La2PSe in R-3m
functional: r2SCAN+rVV10
volume of the unit cell (hexagonal axes): 334.4 Å³
number of formula units Z: 3